{"compound": "monoclinic In2S3 (diindium trisulfide)", "space_group": "C2/m, No. 12", "method": "DFT-r2SCAN", "conventional cell volume (Z = 4) [Å³]": 464.2}
{"compound": "Ga2SeS", "space_group": "P-6m2", "method": "PBE+D3", "unit-cell volume [Å³]": 188.3, "number of formula units Z": 2}
{"compound": "L12 FePd3", "method": "DFT-PBEsol", "conventional cell volume (4 atoms) [Å³]": 56.04}
{"compound": "CdCl2-type nickelous chloride", "space_group": "R-3m, No. 166", "method": "DFT (LDA)", "cell volume V (hexagonal axes) [Å³]": 162.3, "number of atoms in the cell": 9, "volume per atom [Å³]": 18.03}
{"compound": "Cs3HF2", "space_group": "P-3m1", "method": "DFT-PBEsol", "cell volume (6 atoms) [Å³]": 165.6, "volume per atom [Å³]": 27.60}
{"compound": "orthorhombic AsCrTe3", "space_group": "Pmc21, No. 26", "method": "r²SCAN+rVV10", "conventional cell volume (Z = 4) [Å³]": 551.4, "volume per atom [Å³]": 27.57}
{"compound": "tetragonal AgInMg2Te4", "space_group": "I-42m, No. 121", "method": "DFT-r2SCAN", "unit cell volume [Å³]": 542.9, "number of formula units Z": 2, "volume per atom [Å³]": 33.93}
{"compound": "monoclinic C9H16O5", "space_group": "P21, No. 4", "method": "r²SCAN+rVV10", "unit cell volume (Z = 2) [Å³]": 456.0}
{"compound": "novgorodovaite (CaCH2O3Cl)", "method": "DFT-r2SCAN", "unit cell volume [Å³]": 376.0, "number of formula units Z": 4, "volume per atom [Å³]": 11.75}
{"compound": "monoclinic Be3CdS5Zn", "space_group": "P21, No. 4", "method": "r²SCAN+rVV10", "volume of the conventional unit cell (Z = 2) [Å³]": 340.6}
{"compound": "tetragonal GeHf3O8", "space_group": "I-42m, No. 121", "method": "DFT-PBEsol", "volume of the conventional unit cell (Z = 2) [Å³]": 257.5}
{"compound": "tetragonal AsBrCd2", "space_group": "I-42d, No. 122", "method": "PET-OMAD-S (machine-learned potential)", "cell volume V (16 atoms) [Å³]": 488.7, "volume per atom [Å³]": 30.55}
{"compound": "RuGa2", "space_group": "Fddd", "method": "DFT-r2SCAN", "unit cell volume (24 atoms) [Å³]": 336.2, "volume per atom [Å³]": 14.01}
{"compound": "Zr2NbGe2", "space_group": "P4/mbm", "method": "SevenNet-l3i5 (machine-learned potential)", "volume of the unit cell [Å³]": 188.9, "number of formula units Z": 2}
{"compound": "rhombohedral O6Pb3Sn", "space_group": "R-3, No. 148", "method": "DFT-HSE06", "cell volume V (hexagonal axes, Z = 3) [Å³]": 428.6}
{"compound": "Pt", "space_group": "P63/mmc", "method": "EAM (force field)", "volume of the unit cell (4 atoms) [Å³]": 62.41}
{"compound": "monoclinic Ge7Si", "space_group": "Cm, No. 8", "method": "AM05", "conventional cell volume (16 atoms) [Å³]": 363.6}
{"compound": "cubic MgO (magnesium monoxide)", "space_group": "Pm-3n, No. 223", "method": "rVV10", "unit cell volume (Z = 6) [Å³]": 177.7}
{"compound": "rhombohedral CuMo", "space_group": "R-3m, No. 166", "method": "MACE-MPA-0 (machine-learned potential)", "volume of the conventional unit cell (hexagonal axes, 6 atoms) [Å³]": 84.73}
{"compound": "monoclinic Co8Pt3", "space_group": "C2/m, No. 12", "method": "MEAM (force field)", "unit cell volume [Å³]": 277.3, "number of atoms in the cell": 22}
{"compound": "orthorhombic Mn3Sn2", "space_group": "Pnma, No. 62", "method": "DFT-r2SCAN", "remark": "doubtful", "cell volume [Å³]": 370.3, "number of atoms in the cell": 20}
{"compound": "trigonal C2Ga2Mo3Ti", "space_group": "P3m1, No. 156", "method": "DFT (LDA)", "volume of the unit cell [Å³]": 102.1, "number of atoms in the cell": 8, "volume per atom [Å³]": 12.76}
{"compound": "rhombohedral Al2HfO6Pb", "space_group": "R32, No. 155", "method": "MACE-MPA-0 (machine-learned potential)", "cell volume V (hexagonal axes, Z = 3) [Å³]": 326.0}
{"compound": "Ni5Pt6Ga", "space_group": "Cmmm", "method": "DFT-r2SCAN", "unit cell volume (Z = 2) [Å³]": 320.2, "volume per atom [Å³]": 13.34}